We ran r²SCAN on the c-BN(001)–NbO interface and found that its interfacial energy is 0.40 J m-2.